* Mg13O12(O2) [R-3]: r2SCAN, harmonic, at constant volume Cv (r2SCAN, harmonic, T = 298 K) 500 J/(mol K)
* orthorhombic CrAlSe₃ [No. 62]: r2SCAN isochoric molar heat capacity at 50 K 31.5 J/(mol K), isochoric molar heat capacity at 100 K 69.5 J/(mol K), isochoric molar heat capacity at 200 K 103.0 J/(mol K), isochoric molar heat capacity at 298 K 113.5 J/(mol K), isochoric molar heat capacity at 600 K 122.0 J/(mol K), isochoric molar heat capacity at 1000 K 123.5 J/(mol K)
* SrCa2Mg9 [R-3m]: r2SCAN formation energy relative to the convex hull 8 meV/atom, cohesive energy (E_coh) 1.87 eV atom⁻¹, N(EF) 0.61 per eV per atom, γ_bare 17.4 mJ/(mol K²), ρ 1.91 g/cm3
* monoclinic Ni₈Co₂V [No. 12]: r2SCAN formation energy relative to the convex hull 38 meV/atom, cohesive energy (E_coh) 4.72 eV atom⁻¹, N(EF) 0.88 per eV per atom, γ_bare 22.9 mJ/(mol K²), ρ 9.01 g/cm3